Sr(Gd0.875Y0.125)2O4 (Pnma, #62), chemically disordered alloy / DFT-HSE06 / calculated band gap 5.07 eV
Ta3NbN4O4 (Cm) / DD-r2SCANH / calculated band gap 3.34 eV
Sr2CaPd3O6 (Fmmm) / GW (G₀W₀@r2SCAN) / calculated band gap 2.85 eV
scheelite-type HfSiO4, +2.4% biaxial strain in the (110) plane, other dimensions held / HSE12s / calculated band gap 6.73 eV [measured: unstrained HfSiO4 (amorphous): band gap = 6.0 eV]
Gd2MoO3(SeO3)3 (P-1, #2) / DFT-HSE06 / calculated band gap 4.21 eV
titanium tungsten oxide (Ti7W6O30) (P1, #1) / DFT-HSE06 / calculated band gap 0.00 eV
Al5GaPAs2Sb3 (Cm) / DFT-PBEsol / calculated band gap 0.63 eV
cadmium indium selenide (CdIn4Se7) (C2/c, #15) / DFT-HSE06 / calculated band gap 1.10 eV
C20H19NO4S (P1, #1) / DFT-HSE06 / calculated band gap 3.36 eV
GeSi3 (P-6m2, #187) / GFN1-xTB (tight binding) / calculated band gap 0.27 eV
TaIrCu4 intermetallic (F-43m, #216) / WC / calculated band gap 0.00 eV
calcium hafnium hydride (Ca2HfH8) (Imm2, #44) / DFT-HSE06 / calculated band gap 3.33 eV